First-principles data

| Crystal | Symmetry | Case | Theory | Result |
|---|---|---|---|---|
| cubic Al2AuLi | Fm-3m | - | G0W0 from r²SCAN | excited-electron lifetime at 2 eV from one-shot GW 8.1 fs; inelastic mean free path (IMFP) of 2 eV electrons from G₀W₀ 8.0 nm; inelastic mean free path (IMFP) of 5 eV electrons from G₀W₀ 2.6 nm; hot-hole lifetime at 2 eV (G0W0) 13.3 fs; G0W0 hole inelastic mean free path at 2 eV 15.8 nm |
| Zr4Ni2N | Fd-3m | - | G0W0 from r²SCAN | excited-electron lifetime at 2 eV from one-shot GW 4.7 fs; inelastic mean free path (IMFP) of 2 eV electrons from G₀W₀ 1.5 nm; inelastic mean free path (IMFP) of 5 eV electrons from G₀W₀ 0.3 nm; hot-hole lifetime at 2 eV (G0W0) 5.5 fs; G0W0 hole inelastic mean free path at 2 eV 0.4 nm |
| orthorhombic PtTi2N | Cmcm | - | G0W0 from r²SCAN | excited-electron lifetime at 2 eV from one-shot GW 5.4 fs; inelastic mean free path (IMFP) of 2 eV electrons from G₀W₀ 1.3 nm; inelastic mean free path (IMFP) of 5 eV electrons from G₀W₀ 0.3 nm; hot-hole lifetime at 2 eV (G0W0) 7.8 fs; G0W0 hole inelastic mean free path at 2 eV 1.97 nm |
| tetragonal IrLa5S4 | I4/mmm | - | G0W0 from r²SCAN | excited-electron lifetime at 2 eV from one-shot GW 6.2 fs; inelastic mean free path (IMFP) of 2 eV electrons from G₀W₀ 0.3 nm; inelastic mean free path (IMFP) of 5 eV electrons from G₀W₀ 0.5 nm; hot-hole lifetime at 2 eV (G0W0) 8.2 fs; G0W0 hole inelastic mean free path at 2 eV 3.28 nm |
| Sn2GeAs2 | R-3m | - | G0W0 from r²SCAN | excited-electron lifetime at 2 eV from one-shot GW 11.6 fs; inelastic mean free path (IMFP) of 2 eV electrons from G₀W₀ 17.1 nm; inelastic mean free path (IMFP) of 5 eV electrons from G₀W₀ 3.3 nm; hot-hole lifetime at 2 eV (G0W0) 11.9 fs; G0W0 hole inelastic mean free path at 2 eV 10.5 nm |
| tetragonal Bi2SnGa2 | I4/mmm | - | G0W0 from r²SCAN | excited-electron lifetime at 2 eV from one-shot GW 9.7 fs; inelastic mean free path (IMFP) of 2 eV electrons from G₀W₀ 9.6 nm; inelastic mean free path (IMFP) of 5 eV electrons from G₀W₀ 1.7 nm; hot-hole lifetime at 2 eV (G0W0) 6.8 fs; G0W0 hole inelastic mean free path at 2 eV 6.7 nm |
| Mo2N | P63/mmc | - | G0W0 from r²SCAN | excited-electron lifetime at 2 eV from one-shot GW 7.0 fs; inelastic mean free path (IMFP) of 2 eV electrons from G₀W₀ 3.5 nm; inelastic mean free path (IMFP) of 5 eV electrons from G₀W₀ 0.6 nm; hot-hole lifetime at 2 eV (G0W0) 5.9 fs; G0W0 hole inelastic mean free path at 2 eV 1.6 nm |
| orthorhombic Be3Au2 | Cmcm | start: r²SCAN | G0W0 from r²SCAN | excited-electron lifetime at 2 eV from one-shot GW 11.4 fs; inelastic mean free path (IMFP) of 2 eV electrons from G₀W₀ 8.7 nm; hot-hole lifetime at 2 eV (G0W0) 10.2 fs; G0W0 hole inelastic mean free path at 2 eV 9.2 nm; inelastic mean free path (IMFP) of 5 eV electrons from G₀W₀ 2.8 nm |
| orthorhombic RuSc3C4 | Immm | - | G0W0 from r²SCAN | excited-electron lifetime at 2 eV from one-shot GW 6.4 fs; inelastic mean free path (IMFP) of 2 eV electrons from G₀W₀ 1.83 nm; inelastic mean free path (IMFP) of 5 eV electrons from G₀W₀ 0.5 nm; hot-hole lifetime at 2 eV (G0W0) 5.0 fs; G0W0 hole inelastic mean free path at 2 eV 2.0 nm |
| TaAu2 | P6/mmm | - | G0W0 from r²SCAN | excited-electron lifetime at 2 eV from one-shot GW 5.2 fs; inelastic mean free path (IMFP) of 2 eV electrons from G₀W₀ 2.8 nm; inelastic mean free path (IMFP) of 5 eV electrons from G₀W₀ 1.3 nm; hot-hole lifetime at 2 eV (G0W0) 8.3 fs; G0W0 hole inelastic mean free path at 2 eV 5.7 nm |
| orthorhombic CuBa | Cmcm | start: r²SCAN | G0W0 from r²SCAN | excited-electron lifetime at 2 eV from one-shot GW 2.44 fs; inelastic mean free path (IMFP) of 2 eV electrons from G₀W₀ 1.0 nm; hot-hole lifetime at 2 eV (G0W0) 9.9 fs; G0W0 hole inelastic mean free path at 2 eV 1.9 nm; inelastic mean free path (IMFP) of 5 eV electrons from G₀W₀ 0.5 nm |
| monoclinic Ta2Se3 | P2_1/m | - | G0W0 from r²SCAN | excited-electron lifetime at 2 eV from one-shot GW 5.5 fs; inelastic mean free path (IMFP) of 2 eV electrons from G₀W₀ 1.5 nm; inelastic mean free path (IMFP) of 5 eV electrons from G₀W₀ 0.6 nm; hot-hole lifetime at 2 eV (G0W0) 4.3 fs; G0W0 hole inelastic mean free path at 2 eV 1.3 nm |